Computed values

HSE06 + SOC run on tin tungstate (SnWO4) [Pnna], mobile electrons finished: thermopower at 600 K for a doping level of 1e+18 cm⁻³ = -682 uV/K, thermopower at 600 K for a doping level of 1e+19 cm⁻³ = -484 uV/K, thermopower at 600 K for a doping level of 1e+20 cm⁻³ = -287 uV/K, thermopower at 600 K for a doping level of 1e+21 cm⁻³ = -104 uV/K
r²SCAN + SOC run on mercury beryllium telluride HgBeTe2 [Cm], mobile electrons (remark: The undoped crystal's own electrons and holes change the coefficient by 10 μV/K or more up to 10¹⁸ per cm³ at 900 K, and the second set's often at heavier doping and lower temperature too. Those values hang on the gap, and on giving electrons and holes the same relaxation time. r2SCAN usually makes a gap too narrow. HSE06 gives these bands a gap of 1.37 eV) finished: thermopower at 600 K for a doping level of 1e+18 cm⁻³ = -598 uV/K, thermopower at 600 K for a doping level of 1e+19 cm⁻³ = -402 uV/K, thermopower at 600 K for a doping level of 1e+20 cm⁻³ = -218 uV/K, thermopower at 600 K for a doping level of 1e+21 cm⁻³ = -73 uV/K
r²SCAN + SOC run on intermetallic CsGa3 [I-4m2], mobile electrons (remark: The undoped crystal's own electrons and holes change the coefficient by 10 μV/K or more up to 10¹⁹ per cm³ at 600 K and up to 10²⁰ at 900 K, and the second set's often at heavier doping and lower temperature too. Those values, of which some even have their sign reversed, hang on the gap, and on giving electrons and holes the same relaxation time. r2SCAN usually makes a gap too narrow. HSE06 gives these bands a gap of 0.43 eV) finished: thermopower at 600 K for a doping level of 1e+18 cm⁻³ = 7 uV/K, thermopower at 600 K for a doping level of 1e+19 cm⁻³ = -223 uV/K, thermopower at 600 K for a doping level of 1e+20 cm⁻³ = -173 uV/K, thermopower at 600 K for a doping level of 1e+21 cm⁻³ = -71 uV/K
r²SCAN + SOC run on CaAg2SnS4 [I-42m], electrons finished: thermopower at 600 K for a doping level of 1e+18 cm⁻³ = -421 uV/K, thermopower at 600 K for a doping level of 1e+19 cm⁻³ = -230 uV/K, thermopower at 600 K for a doping level of 1e+20 cm⁻³ = -83 uV/K
r²SCAN + SOC run on magnesium gallium aluminum selenide MgGaAlSe4 [I-4], holes finished: thermopower at 600 K for a doping level of 1e+18 cm⁻³ = 745 uV/K, thermopower at 600 K for a doping level of 1e+19 cm⁻³ = 546 uV/K, thermopower at 600 K for a doping level of 1e+20 cm⁻³ = 350 uV/K, thermopower at 600 K for a doping level of 1e+21 cm⁻³ = 170 uV/K
HSE06 + SOC run on BaMg(SO4)2 [R-3], holes (remark: The holes are so heavy that they may hop rather than move in bands, which the calculation assumes) finished: thermopower at 600 K for a doping level of 1e+18 cm⁻³ = 819 uV/K, thermopower at 600 K for a doping level of 1e+19 cm⁻³ = 620 uV/K, thermopower at 600 K for a doping level of 1e+20 cm⁻³ = 423 uV/K, thermopower at 600 K for a doping level of 1e+21 cm⁻³ = 230 uV/K
r²SCAN + SOC run on FePSe [P21/c], electrons (remark: The undoped crystal's own electrons and holes change the coefficient by 10 μV/K or more up to 10¹⁸ per cm³ at 300 K, up to 10²⁰ at 600 K and up to 10²⁰ at 900 K, and the second set's often at heavier doping and lower temperature too. Those values, of which some even have their sign reversed, hang on the gap, and on giving electrons and holes the same relaxation time. r2SCAN usually makes a gap too narrow. HSE06 gives these bands a gap of 0.94 eV) finished: thermopower at 600 K for a doping level of 1e+18 cm⁻³ = 12 uV/K, thermopower at 600 K for a doping level of 1e+19 cm⁻³ = -109 uV/K, thermopower at 600 K for a doping level of 1e+20 cm⁻³ = -279 uV/K, thermopower at 600 K for a doping level of 1e+21 cm⁻³ = -135 uV/K
r²SCAN + SOC run on CAS2 (CaAl2Si2O8) [P21], holes (remark: The holes are so heavy that they may hop rather than move in bands, which the calculation assumes) finished: thermopower at 600 K for a doping level of 1e+18 cm⁻³ = 762 uV/K, thermopower at 600 K for a doping level of 1e+19 cm⁻³ = 563 uV/K, thermopower at 600 K for a doping level of 1e+20 cm⁻³ = 365 uV/K, thermopower at 600 K for a doping level of 1e+21 cm⁻³ = 171 uV/K